La3CoGa (space group C2/m) by DFT-r2SCAN -> energy above the convex hull 79 meV atom⁻¹, cohesive energy E_c 4.12 eV/atom, density of states at the Fermi level 0.72 per eV per atom, Sommerfeld constant without mass enhancement 8.45 mJ/(mol K²), density 6.70 g/cm3